Calculated properties

formula	space group	functional	magnetic moment [μ_B/atom]
rhombohedral NiKP3O9	R3	r²SCAN+U	0.14